| crystal | symmetry | functional | total magnetic moment [μB per formula unit] |
|---|---|---|---|
| FeCo5Ga2 | I4/mmm | r²SCAN | 10.92 |
| Al2CoGa | Pnma | r²SCAN | 0.00 |